Simulation summary

* ScNbSi2 (Pmn21): GGA-PBE unit cell volume (Z = 2) 132.5 Å³
* SrZrPb2O7 (C2): r²SCAN unit cell volume (22 atoms) 308.2 Å³
* GaO (P63mc): PBEsol+D3 unit cell volume (Z = 2) 52.55 Å³, volume per atom 13.14 Å³
* HfSn3Se8 (Cm): optB88-vdW unit cell volume 654.6 Å³, number of formula units Z 2, volume per atom 27.27 Å³
* Sc3PN (Cmcm): r²SCAN+rVV10 unit cell volume 312.4 Å³, number of formula units Z 4
* SrAl (P63/mmc): PBEsol+D3(BJ) unit cell volume (Z = 4) 273.1 Å³, volume per atom 34.13 Å³
* SnO2 (Cc): MACE-MPA-0+D3(BJ) (machine-learned potential) unit cell volume (Z = 8) 521.7 Å³, volume per atom 21.74 Å³
* In3AlBi4 (R3m): PET-OMAD-S (machine-learned potential) unit cell volume (hexagonal axes, 24 atoms) 873.3 Å³
* SrPb3TiVO8 (Amm2): PET-OMat-S (machine-learned potential) unit cell volume (28 atoms) 400.2 Å³, volume per atom 14.29 Å³
* LaIr2 (Fd-3m): r²SCAN0 unit cell volume 448.8 Å³, number of formula units Z 8
* RhCuAl4 (P4/mmm): MACE-MPA-0 (machine-learned potential) unit cell volume 99.68 Å³, number of atoms in the cell 6
* Np (P4/nmm): r²SCAN unit cell volume 72.58 Å³, number of atoms in the cell 4, volume per atom 18.15 Å³
* Ir3Ge7-type Mo3Sb7: PET-OMat-S (machine-learned potential) unit cell volume (40 atoms) 902.1 Å³, volume per atom 22.55 Å³
* Ti4IrRh (P4/mmm): MACE-MPA-0 (machine-learned potential) unit cell volume (Z = 1) 92.00 Å³, volume per atom 15.33 Å³
* NiCrTe4 (C2/m): r²SCAN unit cell volume 310.3 Å³, number of formula units Z 2
* TiWVN3 (Imm2): LAK unit cell volume 117.0 Å³, number of formula units Z 2
* Ga2Al4P3As3 (Pmm2): PET-OMAD-S+D3(BJ) (machine-learned potential) unit cell volume 251.7 Å³, number of atoms in the cell 12
* ScIn5N6 (P-4m2): r²SCAN unit cell volume (12 atoms) 185.5 Å³
* YScN2 (I41/amd): LDA unit cell volume (Z = 4) 199.4 Å³, volume per atom 12.46 Å³
* ZnTe (R-3m): rev-vdW-DF2 unit cell volume (hexagonal axes, 12 atoms) 337.0 Å³
* HgSiS (Pmn21): GGA-PBEsol unit cell volume (6 atoms) 123.0 Å³
* LuCuGe (P63/mmc): HSE12s+SOC unit cell volume 110.6 Å³, number of atoms in the cell 6, volume per atom 18.44 Å³
* Cs2AgAuO2 (Imm2): r²SCAN unit cell volume 649.4 Å³, number of formula units Z 4
* Pt3Ga5Si (P3m1): r²SCAN unit cell volume 154.1 Å³, number of atoms in the cell 9
* Rb2CdGeS4 (I-4): r²SCAN unit cell volume (16 atoms) 458.5 Å³
* RbMnCl3 (P4/mbm): BLYP (remark: not the ground state) unit cell volume 272.3 Å³, number of formula units Z 2, volume per atom 27.23 Å³
* LiZn2InO4 (I-42m): AM05 unit cell volume (Z = 2) 198.4 Å³
* O1-NiO2 (P-3m1): r²SCAN+D3(BJ) unit cell volume 29.13 Å³, number of atoms in the cell 3
* B5N3P2 (Cm): GGA-PBEsol unit cell volume 198.2 Å³, number of formula units Z 2, volume per atom 9.911 Å³
* MgZnTe2 (R3m): LDA unit cell volume (hexagonal axes) 352.6 Å³, number of formula units Z 3
* RbFe4S5 (C2/m): r²SCAN unit cell volume (40 atoms) 1017 Å³
* Sr3ThHf2N6 (C2/m): r²SCAN unit cell volume 373.7 Å³, number of formula units Z 2, volume per atom 15.57 Å³